Computed values

1. Ag2CrTe4 in Imma: r2SCAN+rVV10 Fermi-level DOS including spin-orbit effects 0.50 per eV per atom
2. Ga3Hf2Zn3 in Pmmm: r²SCAN Fermi-level DOS including spin-orbit effects 0.22 per eV per atom
3. SrPdAu4 in F-43m: r²SCAN Fermi-level DOS including spin-orbit effects 0.22 per eV per atom
4. Ni4TlYb in F-43m: r²SCAN Fermi-level DOS including spin-orbit effects 1.37 per eV per atom
5. Al3Au8La3 in C2/m: r²SCAN Fermi-level DOS including spin-orbit effects 0.46 per eV per atom
6. InPt2Sc3 in P4/mmm: r²SCAN Fermi-level DOS including spin-orbit effects 0.55 per eV per atom
7. Y2GaBi in Cmcm: r2SCAN+rVV10 Fermi-level DOS including spin-orbit effects 0.36 per eV per atom
8. In2Sn3Sr2 in C2/m: r²SCAN Fermi-level DOS including spin-orbit effects 0.38 per eV per atom
9. IrNi5Zr2 in Pbam: r²SCAN Fermi-level DOS including spin-orbit effects 0.50 per eV per atom, cohesive energy with SOC 5.53 eV atom⁻¹
10. Co2Ir5La12 in C2/m: r²SCAN Fermi-level DOS including spin-orbit effects 0.78 per eV per atom, cohesive energy with SOC 5.07 eV atom⁻¹
11. AuN2Sr4 in Cmcm: r2SCAN+rVV10 Fermi-level DOS including spin-orbit effects 0.40 per eV per atom
12. I8Mn3Tl in R-3m: r2SCAN+U+rVV10 Fermi-level DOS including spin-orbit effects 0.24 per eV per atom